First-principles data

1. orthorhombic VSbSe₃ (space group Pnma): r²SCAN+rVV10 rms displacement of V along the a axis at 298 K 0.099 Å, u_rms(V) along b at 298 K 0.081 Å, rms thermal displacement of V atoms parallel to c at 298 K 0.097 Å, rms displacement of Sb along the a axis at 298 K 0.131 Å, u_rms(Sb) along b at 298 K 0.104 Å, rms thermal displacement of Sb atoms parallel to c at 298 K 0.146 Å